Computed values

With DFT (r2SCAN), we obtain for ScCo$_{5}$ [No. 216] a conventional cell volume (24 atoms) of 300.5 Å³.

Calculations on WMoRu2 [Pmm2] with SCAN yield a volume of the conventional unit cell (4 atoms) of 57.88 Å³.

With hybrid DFT (HSE06), we obtain for scheelite SrWO$_{4}$ [No. 88] a volume of the conventional unit cell of 355.9 Å³ and a number of atoms in the cell of 24.

Calculations on Ga$_{15}$BiSb$_{16}$ [No. 217] with r²SCAN+rVV10 yield a conventional cell volume (64 atoms) of 1886 Å³.

Calculations on CoAl$_{2}$ [No. 123] with DFT (PBEsol) yield a unit cell volume of 43.68 Å³ and a number of atoms in the cell of 3.

With DFT (LDA), we obtain for ScGeTe$_{3}$ [No. 11] a cell volume V (10 atoms) of 279.7 Å³ and a volume per atom of 27.97 Å³.

Calculations on PbGeCl$_{4}$ [No. 12] with PET-OMat-S (machine-learned potential) yield a unit cell volume of 321.0 Å³, a number of formula units Z of 2 and a volume per atom of 26.75 Å³.

With DFT (PBEsol), we obtain for MnZnCr$_{3}$AlSe$_{8}$ [No. 160] a cell volume V (hexagonal axes) of 863.9 Å³ and a number of formula units Z of 3.

With HSE03, we obtain for CuNiZn2 [P4/mmm] a unit cell volume (Z = 1) of 49.78 Å³ and a volume per atom of 12.45 Å³.

Calculations on ordered In$_{0.5}$Al$_{0.5}$PS$_{4}$ [No. 16] with optB86b-vdW yield a unit cell volume of 319.2 Å³ and a number of atoms in the cell of 12.

With hybrid DFT (HSE06), we obtain for SrLaAgAl [F-43m] a cell volume V of 470.5 Å³ and a number of atoms in the cell of 16.

Calculations on Cu$_{2}$ZnSnTe$_{2}$Se$_{2}$ [No. 5] with r²SCAN+rVV10 yield a unit-cell volume (16 atoms) of 406.1 Å³.